Calculations on Bi2Ge2S5 (space group R-3m, no. 166) with r2SCAN+rVV10 yield a ΔHf of -0.25 eV/atom. Calculations on VScCsF6 (space group Imma, no. 74) with r2SCAN+U yield a ΔHf of -3.62 eV/atom. With r²SCAN, we obtain for Nb4CoSi (space group P4/mcc) a ΔHf of -0.35 eV/atom. Calculations on PAt3O4 (space group Pbcn) with r2SCAN+rVV10 yield a ΔHf of -1.00 eV/atom. Calculations on Tl2PdF6 (space group P-3m1, no. 164) with SevenNet-l3i5 (machine-learned potential) yield a ΔHf of -1.66 eV/atom. With rev-vdW-DF2, we obtain for AuSn2Sb (space group R3m) (remark: doubtful: it includes the strain energy of another functional's geometry) a ΔHf of -0.04 eV/atom. Calculations on Rh3MnNa3O8 (space group R-3m, no. 166) with r2SCAN+U yield a ΔHf of -1.52 eV/atom. Calculations on AgScCr2O8·2H2O (space group P-1) with r²SCAN yield a ΔHf of -1.72 eV/atom.